Simulation summary

Mg6Te5Se (C2/m) / SevenNet-l3i5 (machine-learned potential) / unit cell volume 616.3 Å³ / number of formula units Z 2
CrNaSi$_2$O$_6$ (C2/c, no. 15) / PBE / unit cell volume 433.6 Å³ / number of formula units Z 4
C$_{10}$H$_{23}$NO$_4$ (P$\bar{1}$, no. 2) / r2SCAN+rVV10 / unit cell volume (Z = 2) 567.7 Å³
Pb4Zr3TiO12 (Pm) / r2SCAN / unit cell volume 284.2 Å³ / number of atoms in the cell 20
GaTaO4 (Cmmm) / PBEsol / unit cell volume (12 atoms) 130.2 Å³
ZrSi$_2$O$_6$ (C222, no. 21) / LDA / unit cell volume (Z = 2) 304.3 Å³ / volume per atom 16.90 Å³
ScMn$_2$O$_6$ (P$\bar{3}$1m, no. 162) / r2SCAN / unit cell volume 91.44 Å³ / number of atoms in the cell 9
Be$_2$B$_3$P$_7$O$_{24}$ (P2/c, no. 13) / r2SCAN+rVV10 / unit cell volume (Z = 2) 726.5 Å³
Al$_2$PtW (P4/mmm, no. 123) / PBEsol / unit cell volume (Z = 1) 57.87 Å³
Cu$_5$Co (P4/mmm, no. 123) / HSE06 / unit cell volume (Z = 1) 72.35 Å³
Ga$_2$V (Fddd, no. 70) / r2SCAN / unit cell volume 814.1 Å³ / number of atoms in the cell 48 / volume per atom 16.96 Å³
HfSi$_4$C$_5$ (I$\bar{4}$m2, no. 119) / PET-MAD-S 1.6+D3(BJ) (machine-learned potential) / unit cell volume (Z = 2) 224.7 Å³